| compound | symmetry | functional | magnitude of the Cu quadrupole coupling constant [MHz] | highest nuclear quadrupole resonance frequency of copper [MHz] |
|---|---|---|---|---|
| CuIrSc2 | P4/mmm, no. 123 | DFT (r2SCAN) | 0.848 | 0.424 |